First-principles data

crystal, symmetry, case, method, remark, result
ordered Hg0.75Zn0.25S, "P-43m, cubic", holes, HSE06 + SOC, -, "S (900 K, doping 1e+18 cm⁻³) 703 μV K⁻¹; S (900 K, doping 1e+19 cm⁻³) 540 μV K⁻¹; S (900 K, doping 1e+20 cm⁻³) 343 μV K⁻¹; S (900 K, doping 1e+21 cm⁻³) 159 μV K⁻¹"
calcite-type InBO3, -, holes, HSE06 + SOC, -, "S (900 K, doping 1e+18 cm⁻³) 838 μV K⁻¹; S (900 K, doping 1e+19 cm⁻³) 640 μV K⁻¹; S (900 K, doping 1e+20 cm⁻³) 441 μV K⁻¹; S (900 K, doping 1e+21 cm⁻³) 244 μV K⁻¹"
SrTa2O3(PO4)2, R-3m, electrons, r2SCAN + SOC, -, "S (900 K, doping 1e+18 cm⁻³) -710 μV K⁻¹; S (900 K, doping 1e+19 cm⁻³) -513 μV K⁻¹; S (900 K, doping 1e+20 cm⁻³) -323 μV K⁻¹; S (900 K, doping 1e+21 cm⁻³) -176 μV K⁻¹"
churchite-type YPO4·2H2O, -, holes, r2SCAN + SOC, "The holes are so heavy that they may hop rather than move in bands, which the calculation assumes", "S (900 K, doping 1e+18 cm⁻³) 889 μV K⁻¹; S (900 K, doping 1e+19 cm⁻³) 691 μV K⁻¹; S (900 K, doping 1e+20 cm⁻³) 492 μV K⁻¹; S (900 K, doping 1e+21 cm⁻³) 294 μV K⁻¹"
ZnTe, "P6422, hexagonal", holes, HSE06 + SOC, -, "S (900 K, doping 1e+18 cm⁻³) 571 μV K⁻¹; S (900 K, doping 1e+19 cm⁻³) 374 μV K⁻¹; S (900 K, doping 1e+20 cm⁻³) 187 μV K⁻¹; S (900 K, doping 1e+21 cm⁻³) 56 μV K⁻¹"
Sb2Te5, "C2/m, monoclinic", n-type carriers, HSE06 + SOC, -, "S (900 K, doping 1e+18 cm⁻³) -184 μV K⁻¹; S (900 K, doping 1e+19 cm⁻³) -316 μV K⁻¹; S (900 K, doping 1e+20 cm⁻³) -184 μV K⁻¹"